Calculated properties

1. Cd2MgPb (space group P6_3/mmc, hexagonal): PBEsol volume of the unit cell 206.7 Å³, number of atoms in the cell 8
2. MoCoSiGe (space group Pmm2, orthorhombic): PET-OMat-S (machine-learned potential) volume of the unit cell 159.8 Å³, number of atoms in the cell 12